Simulation summary

Ba3P2 [Ia-3] was studied in r²SCAN+rVV10, where its formation energy per atom equals -1.2 eV per atom. In the lab, Ba3P2 (phase not stated) shows a formation enthalpy of -118 kcal/mol (298 K). PdN4H12I8 [P2_1/m] was studied in r²SCAN+rVV10, where its mean Bader effective charge Q_B of Pd equals 0.77 e, its mean Bader effective charge Q_B of N equals -1.09 e, its mean Bader effective charge Q_B of H equals 0.43 e and its mean Bader effective charge Q_B of I equals -0.19 e. Rb6AuCl4 [Cmcm] was studied in r²SCAN+rVV10, where its E_hull equals 62 meV atom⁻¹, its cohesive energy E_c equals 2.92 eV per atom, its D_calc equals 3.33 g cm⁻³ and its formation energy per atom including spin-orbit coupling equals -1.640 eV per atom. Hg4ZnSe4Te [Imm2] was studied in PBEsol, where its atomic volume equals 29 A^3/atom. SrZrGe2O7 [C2] was studied in r²SCAN, where its electron Fröhlich coupling constant equals 2.38, its electron polaron binding energy equals 147 meV, its electron polaron mass equals 0.80 m0, its α_h equals 5.97 and its average LO phonon energy equals 60 meV. rock-salt SmBi was studied in r²SCAN+rVV10, where its electronic DOS at the Fermi energy equals 0.12 per eV per atom. CoRh2Pt5 [Fmmm] was studied in r²SCAN, where its Co 3d orbital occupancy per atom equals 7.5, its barycentre of the filled part of the Co 3d band referenced to the Fermi energy equals -2.70 eV, its Rh 4d orbital occupancy per atom equals 8.2, its barycentre of the filled part of the Rh 4d band referenced to the Fermi energy equals -2.74 eV, its Pt 5d orbital occupancy per atom equals 8.9 and its barycentre of the filled part of the Pt 5d band referenced to the Fermi energy equals -3.65 eV. Within r²SCAN, Li2LaGdF8 [I-4] is found to have an effective hole mass parallel to the ab plane of 27 m0 and a hole eff. mass (c direction) of 24 m0. V3C2As [P6_3/mmc] was studied in r²SCAN, where its atomic volume equals 11 A^3/atom. Ca8CuIn2 [C2/m] was studied in r²SCAN, where its modulus of rigidity (G) equals 15.2 GPa, its Young's modulus equals 38.3 GPa, its negative ratio of transverse to axial strain equals 0.26, its D_calc equals 2.87 g cm⁻³, its bulk modulus equals 25.9 GPa and its universal anisotropy equals 0.72. Within PBEsol, AgCd2AlS4 [I-42m] (remark: doubtful) is found to have a harmonic average of the effective mass of holes over crystal directions of 0.670 m0. Within PBEsol, BaPb3Ca4Te8 [I4/mmm] is found to have an electron effective mass m* of 0.14 m0. Ba7SrAu3 [Cm] was studied in r²SCAN+rVV10, where its magnetisation μ_0M equals 0.012 T and its spin polarization at E_F equals 3 %. BaH2 [Pnma] was studied in r²SCAN, where its second-order elastic constant C44 equals 18.2 GPa, its second-order elastic constant C55 equals 20.0 GPa and its second-order elastic constant C66 equals 17.6 GPa. Within PBEsol, BaAgIn4 [Cmcm] is found to have a formation energy per atom of -0.3 eV per atom. Li on Si's site in Rb2Li2SiO4 [P-1] was studied in r²SCAN with HSE06 band edges (remark: further charges may be stable), where its number of singly occupied orbitals in the 0 charge state equals 1, its number of singly occupied orbitals in the -1 charge state equals 0.00, its number of singly occupied orbitals in the -2 charge state equals 1 and its number of singly occupied orbitals in the -3 charge state equals 0.00. InGaAl2N4 [P-4m2] was studied in DD-r²SCANH with spin-orbit coupling, where its theoretical VBM–CBM gap equals 3.5 eV. Within r²SCAN+U+rVV10, Mo3SCl7 [P3m1] is found to have an electron effective mass m* of 1.80 m0. Within r²SCAN shifted to the HSE06 gap, Li5NbO5 [C2/c] is found to have a zero-frequency electronic refractive index of 1.81, an ε_inf of 3.26, a refractive index at a wavelength of 589 nm of 1.84, an optical birefringence (λ → ∞) of 0.042, a refractive-index anisotropy at 589 nm of 0.048 and a ν_d of 37. ordered Mg0.8Hg0.2O [I4/m] was studied in HSE06, where its theoretical smallest valence-to-conduction band gap at the same k-point equals 3.533 eV and its median energy of optical excitations equals 9.202 eV. Ni5As4 [P21/m] was studied in r²SCAN+rVV10, where its atomic volume equals 13 A^3/atom. Within r²SCAN, MgRhCuIn [F-43m] is found to have a closest Mg–Cu contact distance of 2.73 angstrom, a closest Mg–Rh contact distance of 2.73 angstrom and a closest Rh–In contact distance of 2.73 angstrom. Within r²SCAN, Mn5Fe5Si6 (010) [Amm2] is found to have a work function φ of 4.9 eV. Pnma YScO3(001) on a Fm-3m NaCl(110) substrate, lattice match 3 was studied in r²SCAN+rVV10 with HSE06 band edges, where its valence band offset E_v(YScO3) − E_v(NaCl) equals 1.30 eV and its conduction band offset E_c(YScO3) − E_c(NaCl) equals 0.913 eV.